{"formula": "orthorhombic CaGa", "sg": "#63", "xc": "r2SCAN", "unit cell volume (8 atoms) [Å³]": 205.8}
{"formula": "SrCuGa", "sg": "P63/mmc", "xc": "HSE03", "cell volume (6 atoms) [Å³]": 148.2, "volume per atom [Å³]": 24.70}
{"formula": "orthorhombic W₂Co₂CuAl₃", "sg": "#47", "xc": "PET-OMat-S (machine-learned potential)", "remark": "doubtful: it relaxed to a cell whose proportions differ from the given one's by over 8%", "unit cell volume (8 atoms) [Å³]": 108.0}
{"formula": "monoclinic Sn₅Ge₃Si₂", "sg": "#8", "xc": "revTPSS", "volume of the conventional unit cell [Å³]": 550.0, "number of formula units Z": 2}
{"formula": "monoclinic Tl₂Hg₃Se₄", "sg": "#15", "xc": "revPBE", "remark": "it relaxed far from the starting structure", "cell volume V (Z = 4) [Å³]": 1577}
{"formula": "tetragonal NaRhPb₄", "sg": "#140", "xc": "r2SCAN", "unit cell volume [Å³]": 649.0, "number of atoms in the cell": 24}
{"formula": "orthorhombic YScSb₂", "sg": "#59", "xc": "PET-MAD-S 1.6 (machine-learned potential)", "unit-cell volume [Å³]": 221.4, "number of formula units Z": 2}
{"formula": "cubic MnSe₂", "sg": "#205", "xc": "MACE-MPA-0 (machine-learned potential)", "volume of the conventional unit cell (Z = 4) [Å³]": 227.1}